DFT results

(11-20) MgTiN2 surface [R-3m], 13.5 Å film by HISS (remark: doubtful: it includes the strain energy of another functional's geometry) -> surface energy 2.73 J/m²
Cu3AsSe4 [Pmm2] by HSE (remark: doubtful: it includes the strain energy of another functional's geometry) -> energy relative to the I-42m order 98.52 meV/atom
LaCuSnSe3 [Pnma] by r²SCAN -> field gradient Vzz (La) 5.90 ×10²¹ V/m², field gradient's asymmetry (La) 0.88, quadrupole coupling size (La) 29.4 MHz, highest NQR line (La) 5.77 MHz, field gradient Vzz (Cu) -1.51 ×10²¹ V/m², field gradient's asymmetry (Cu) 0.09
Mn2Te3Se [Pm] by r2SCAN+rVV10 -> elastic constant (C44) 28.4 GPa, elastic constant (C55) 10.8 GPa, elastic constant (C66) 11.3 GPa, elastic constant (C15) -0.3 GPa, elastic constant (C25) 7.7 GPa, elastic constant (C35) -7.0 GPa
ordered PbS0.2Se0.4Te0.4 [R-3m], R-3m order with 14% unlike pairs by r²SCAN -> energy relative to the R-3m order with 29% unlike pairs 0.126 meV/atom
KNaNbCl6 [P-31c] by r2SCAN+rVV10 -> formation energy -1.87 eV per atom
Ta6W5Ir [Immm] by r²SCAN -> formation energy -0.24 eV per atom
V2OCl4 [P21/m] by r2SCAN+U+rVV10 -> largest atomic moment 1.61 μB, magnetisation 0.00 T, lead of parallel spins over the best other order -9 meV per magnetic atom